Computed values

Crystal	Space group	System	Method	Result
SrMgIn3	I-4m2	-	r2SCAN with the coupling to phonons	Sommerfeld coefficient γ in r2SCAN, with any correction for spin-orbit coupling 3.51 mJ/(mol K²)
cubic Ca₃InPd₄	Im3̄m	-	r²SCAN	energy of formation -0.7 eV per atom
rhombohedral La₃SeO₃	R3̄	-	GGA-PBEsol	shear modulus (Hill average) 43.06 GPa; Young's modulus (Hill average) 110.5 GPa; elastic constant C11 145.8 GPa; elastic constant C12 69.11 GPa
tetragonal Ta₂CN(2 1 0)	P4/mmm	-	r²SCAN	surface energy 1.9 J/m²
trigonal LiYTe₂	P3̄m1	-	AM05	volume 28 Å³ per atom
tetragonal Sr₂PtAu₃Ga₄	P4̄m2	-	r²SCAN	colour CIELAB (L*) 87; colour CIELAB (a*) -2; colour CIELAB (b*) 6; colour CIELAB (C*) 7
monoclinic Ag₂NpO₄	C2/m	-	r2SCAN+U	volume 15 Å³ per atom
Mg4NiAu2	R-3m	(10-10) surface, 3.9 Å film	DFT-LDA	work function 3.8 eV
monoclinic Ca₆As₂NS	P2₁/c	-	r²SCAN	resistivity times mean free path along worst axis 170 ×10⁻¹⁶ Ω m²; spin polarisation of current 89 %
Ba8Ag2As	Cm	-	r²SCAN	resistivity times mean free path along worst axis 110 ×10⁻¹⁶ Ω m²; spin polarisation of current 6 %
KBaYWO6	F-43m	temperature: 900, carriers: electrons, doping: 19	AMSET, without screening, in r2SCAN with spin-orbit coupling	mobility of electrons at 900 K by AMSET 3 cm²/(V s); Seebeck coefficient with 10¹⁹ electrons per cm³ at 900 K by AMSET -542 μV/K; peak power factor with electrons at 900 K by AMSET 9.1 μW/(cm K²)
orthorhombic Ca₂Ag₃Sn₄	Fmmm	-	r²SCAN	mean Bader basin volume (Ca) 15.6 Å³; mean Bader basin volume (Ag) 23.6 Å³; mean Bader basin volume (Sn) 29.1 Å³